According to r²SCAN+D3(BJ), Cl (chlorine) (space group Cmce) (at 2 GPa) has a lowest zone-center optical phonon frequency (negative if imaginary) of 58.48 cm^-1.
According to DFT-LDA, Cu2SO (space group Fmmm) (remark: doubtful: the cell and its end members may not have kept one structure) has a mixing energy relative to CuO and CuS in the P42/mmc structure of 99.37 meV atom⁻¹.
According to r²SCAN+U+rVV10, Ge2VF8 (space group P-1) has a Néel temperature T_N of 0.68 K, a T_ord (mean field) of 1.5 K, a T_CW of -1.1 K, a total magnon bandwidth W_mag of 0.88 meV, a spin-wave velocity along the fastest direction of 0.53 km s⁻¹ and a lowest spin-wave speed c_min of 0.11 km s⁻¹.
At the rMS-RPBEl level, a thin film exposing the (10-10) face of TaPd3 (about 14 Å thick ({10-10} on the underlying hexagonal axes)) shows a work function φ of 4.60 eV.
According to r²SCAN+rVV10, ScNi3 (space group Pm-3m) has a heat of formation of -0.36 eV atom⁻¹.
At the r2SCAN meta-GGA level, Mg2PtZn3 (space group R-3m) shows a volume-normalized absorption cross section of a small nanosphere in water (400–700 nm) of 15 μm²/μm³ and a volume-normalized absorption cross section of a small nanosphere in water (700–1350 nm) of 4.3 μm²/μm³.
At the PBEsol+DMFT level, MoCrSb4 (space group Cm) (+1.2% biaxial strain in the (001) plane) shows a theoretical bandgap energy of 0.00 eV.
At the r2SCAN meta-GGA level, V5Mo4Ni (space group P4/mmm) shows a hyperbolic bandwidth of 0.00 eV and an average interband dielectric loss factor ε″ over the 800–2500 nm band of 65.
At the the RPA on the spins' coupling (on r²SCAN+U's orbitals) level, AlCr7O12 (space group R3) shows a RPA energy difference ΔE = E(AFM) − E(FM) of -49 meV per magnetic atom.
According to WC, Ti4Ga2GeC (space group P-3m1) has an electronic density of states near the Fermi level (within about 0.2 eV) of 0.711 states/eV per atom.
At the r2SCAN meta-GGA level, PtCu15Zn4 (space group P4/mmm) shows a real part ε_1 of the complex permittivity for 633 nm light of -14 and an imaginary part of the dielectric constant at a wavelength of 633 nm of 7.7.
According to r²SCAN+U, inverse spinel nickel gallate (space group P4122) has a magnetic moment of 0.00 μB/atom.
At the r²SCAN shifted to the HSE06 gap level, Be2SnSiAs4 (space group I-4) shows a theoretical E_onset − E_g of 0.68 eV, a direct absorption onset at α = 10 μm⁻¹ of 2.74 eV, a coefficient of direct absorption for 589 nm light of 1.3 per μm and an ideal PCE at 0.5 μm absorber thickness (direct transitions only) of 15.3 %.
At the mBEEF level, a neutral vacancy on the manganese sublattice (VMn) in LaMn2Al2C (space group P4/mmm) (24-atom cell) (remark: doubtful: the cells may be in different spin or electronic states, so their differences needn't come from the stated change) shows an electronic density of states near the Fermi level (within about 0.4 eV) of 0.471 states/eV per atom, a spin polarization near the Fermi level of -18.56 %, a total spin magnetic moment of the cell of 9.529 μ_B and a maximum site-projected spin moment of 2.606 μ_B.
According to r2SCAN meta-GGA, spinel cadmium aluminate has an ε_s of 9.2.
At the HSE06 hybrid DFT level, a fluorine atom occupying a selenium lattice site (FSe) in Hf2N2Se (space group P63/mmc) shows a (+1/0) level relative to the valence band maximum of 1.46 eV and a (+1/0) level's depth below the conduction band minimum of 0.01 eV.